First-principles data

According to HSE06+SOC, conduction electrons in cubic ZrW2O8 [P213] has a Seebeck coefficient (1e+18 cm⁻³ doping, 600 K) of -759 uV/K, a Seebeck coefficient (1e+19 cm⁻³ doping, 600 K) of -560 uV/K, a Seebeck coefficient (1e+20 cm⁻³ doping, 600 K) of -361 uV/K and a Seebeck coefficient (1e+21 cm⁻³ doping, 600 K) of -155 uV/K. According to PBEsol on HSE06 bands+SOC, free holes in ordered In0.875Al0.125P [F-43m] has a phonon cutoff energy of 50 meV. At the r²SCAN+U level, Ag2Mn3V3O12 [C2/c] shows a conduction-band effective mass of 6.50 m0. At the r2SCAN level, SrZn2AlGe [I4mm] shows a bare plasma frequency ω_pl of 4.60 eV, a Fermi-surface rms average of v_F of 8.50 ×10⁵ m/s, a ρλ of 20.9 ×10⁻¹⁶ Ω m², a smallest principal plasma frequency of 3.13 eV, a Drude plasma energy (maximum over directions) of 5.19 eV and a resistivity–mean free path product along the best axis of 17.2 ×10⁻¹⁶ Ω m². According to r²SCAN+U+rVV10, MnIrCl6 [C2] has a ΔH_f of -1.0 eV per atom. At the r²SCAN+rVV10 level, K3NaNp3Se8 [R-3m] shows a principal EFG component V_zz at the K site of -1.13 ×10²¹ V/m², an asymmetry parameter of the electric field gradient at K of 0.61, a magnitude of the K quadrupole coupling constant of 1.65 MHz, a highest pure quadrupole resonance frequency of potassium of 0.874 MHz, a principal EFG component V_zz at the Na site of 0.28 ×10²¹ V/m² and an asymmetry parameter of the electric field gradient at Na of 0.08. According to r2SCAN, Sr3InCrO6 [R-3c] has a ρ of 5.77 g/cc, an energy above the lowest-energy combination of other phases of -37 meV per atom and a cohesive energy of 5.26 eV per atom. At the r²SCAN and r²SCAN+rVV10 level, Cd4Te3S [Pmm2] shows an optical dielectric constant of 7.15, a vibrational part of the static dielectric constant of 3.31, an index of refraction (n) of 2.67, a birefringence Δn of 0.020, a below-bandgap Fresnel reflectance of 0.207 and an electronic polarizability of 41.0 Å³ per formula unit. According to r2SCAN, AgZnIrF6 [P-31c] has a phonon contribution to the Helmholtz free energy (T = 50 K) of 47 meV per atom, a phonon contribution to the Helmholtz free energy (T = 100 K) of 43 meV per atom, a phonon contribution to the Helmholtz free energy (T = 200 K) of 28 meV per atom, a phonon contribution to the Helmholtz free energy (T = 298 K) of 3 meV per atom, a phonon contribution to the Helmholtz free energy (T = 600 K) of -112 meV per atom and a phonon contribution to the Helmholtz free energy (T = 1000 K) of -323 meV per atom. According to HSE06, VC [P-6m2] has an elastic stiffness constant C13 of 146.9 GPa, an elastic stiffness constant C33 of 805.7 GPa, an elastic stiffness constant C44 of 137.9 GPa, a largest atomic spin magnetic moment of 0.766 Bohr magnetons, an isotropic Poisson ratio (VRH) of 0.252 and a polycrystalline longitudinal sound velocity of 9.747 km s⁻¹. When VC (Fm-3m) is measured, the Poisson's ratio is 0.22 (298 K). According to r2SCAN, Tl4HClBr2 [P2/m] has a transverse sound velocity v_t of the polycrystalline aggregate of 0.966 km s⁻¹ and a θ_D from elastic constants of 102.2 K. According to r²SCAN+D3, a-Ge–As–Te–S (5 at.% Ge, 40 at.% As, 49 at.% Te and 6 at.% S) (remark: a learned potential made the glass) has an energy of formation of 0.077 eV per atom. According to r2SCAN, LaPtGeSi2 [I4mm] (remark: metallic, and in good metals electrons carry most of the heat) has a B/G of 2.03, a longitudinal wave speed c_L of 4.87 km s⁻¹, a transverse elastic wave velocity v_t of 2.66 km s⁻¹, a Debye velocity of 2.96 km s⁻¹, a Debye temperature of 330 K and a κ_min of 0.79 W m⁻¹ K⁻¹. At the r2SCAN level, ScNiRhGe3 [I4/mmm] shows a bare plasma frequency ω_pl of 3.66 eV, a Fermi-surface rms average of v_F of 4.68 ×10⁵ m/s, a ρλ of 17.9 ×10⁻¹⁶ Ω m², a smallest principal plasma frequency of 3.20 eV, a Drude plasma energy (maximum over directions) of 3.87 eV and a resistivity–mean free path product along the best axis of 15.8 ×10⁻¹⁶ Ω m². At the r2SCAN level, ZnGa12Al6 [R-3] shows a real part of the dielectric constant at a wavelength of 633 nm of -34 and an imaginary part of the dielectric constant at a wavelength of 633 nm of 25. According to r²SCAN+rVV10 shifted to the HSE06 gap, Bi2Sn2Te2S3 [P-3m1] has a theoretical optical absorption onset relative to E_g of 0.48 eV, a direct absorption onset at α = 10 μm⁻¹ of 1.41 eV, a linear absorption coefficient (direct transitions, 589 nm) of 54 per μm and a theoretical maximum power conversion efficiency of a 0.5 μm thick solar cell from direct absorption of 8.4 %. At the r2SCAN level, Mg3Ga9O16 [P-4m2] shows a ρ of 5.40 g/cc, an energy above the lowest-energy combination of other phases of 66 meV per atom, a cohesive energy of 4.95 eV per atom and a total density of states (TDOS) at E_F of 0.05 per eV per atom. According to r2SCAN, AgCNH2S2 [I-42d] has a nearest-neighbour N–H distance of 1.02 Å, a nearest-neighbour C–N distance of 1.32 Å, a nearest-neighbour C–S distance of 1.72 Å and a nearest-neighbour Ag–S distance of 2.60 Å. At the r2SCAN level, zircon-type ScPO4 (remark: without LO-TO splitting) shows a highest optical phonon frequency at Γ of 1081 cm^-1. According to r2SCAN, MgAgAu2Zn2 [P-3m1] has a compression modulus of 104 GPa. According to HSE06, Ba3GeAlSn2 [Imm2] (ε_[100] = -4.5%, uniaxial) has a theoretical band-gap energy of 0.0 eV. At the r2SCAN level, BaAg2Al6 [P4/mmm] shows an Im ε_inter at ħω = 0.5 eV of 127, an Im ε_inter at ħω = 0.75 eV of 60, an Im ε_inter at ħω = 1 eV of 50, an Im ε_inter at ħω = 1.25 eV of 25, an Im ε_inter at ħω = 1.5 eV of 22 and an Im ε_inter at ħω = 2 eV of 30. According to PBEsol, the (110) surface of Ti2FeIr [P4/mmm] (6.3 Å thick layer) has a density of states within about 0.2 eV of the Fermi energy of 0.838 states/eV per atom and a largest atomic spin magnetic moment of 0.000 Bohr magnetons. At the HSE06 level, NbPtAl [Cmcm] shows a theoretical band-gap energy of 0.0 eV. According to r2SCAN, gamma-P3N5 (for T = 600 K) has a κ_lat (a axis) of 71 W m⁻¹ K⁻¹, a lattice thermal conductivity along the b axis of 17 W m⁻¹ K⁻¹ and a lattice thermal conductivity along [001] of 13 W m⁻¹ K⁻¹. At the r²SCAN+rVV10 level, RbAuPo2 [P4/mbm] shows a theoretical minimum direct band gap of 0.97 eV and a theoretical band gap with SOC of 0.00 eV. According to PBEsol, Ag3CuAl6 [P-3m1] has an electron-phonon resistivity at 300 K of 10 uOhm cm. At the r2SCAN level, Sc2N [R-3m] shows a theoretical band-gap energy of 0.0 eV. At the r2SCAN level, YSc5Pd6 [Cmmm] shows a hyperbolic bandwidth of 0.00 eV and an avg. Im ε_inter for λ from 800 to 2500 nm of 11. According to r2SCAN, Mg3Nb6O11 [P-3m1] has a conduction-band effective mass of 1.40 m0. According to r2SCAN, Ti3Nb2Mn5 [I4/m] has a ρ of 7.35 g/cc, a cohesive energy of 4.38 eV per atom and a total density of states (TDOS) at E_F of 0.68 per eV per atom. According to PBEsol, PdPtNi6 [P-3m1] ((2,2) superlattice) has a cell volume per atom of 12 Å³ per atom.